MACE-MPA-0 (machine-learned potential) predicts that Zn2Rh2Y (P4/mbm) has a unit cell volume (10 atoms) of 163.5 Å³. optPBE-vdW gives Al2AuTi3 (P4/mmm) a volume of the unit cell of 99.28 Å³, a number of atoms in the cell of 6 and a volume per atom of 16.55 Å³. r²SCAN+rVV10 gives UInBa2S6 (P21/c) a unit cell volume of 522.2 Å³ and a number of atoms in the cell of 20. PBEsol gives CoMoTiHf (F-43m) a volume of the unit cell (16 atoms) of 240.9 Å³. SevenNet-0 (machine-learned potential) gives quadruple perovskite Al4Mn3YO12 (remark: not the ground state) a unit cell volume of 380.8 Å³, a number of atoms in the cell of 40 and a volume per atom of 9.520 Å³. MACE-MPA-0 (machine-learned potential) gives Lu3YS3O4 (Amm2) a conventional cell volume (Z = 2) of 358.8 Å³. PBE+D3 predicts that Cs2IBr (P4/mmm) has a cell volume of 189.3 Å³, a number of formula units Z of 1 and a volume per atom of 47.32 Å³. r2SCAN predicts that MnPdAu2 (P4/mmm) has a unit cell volume (4 atoms) of 64.72 Å³ and a volume per atom of 16.18 Å³.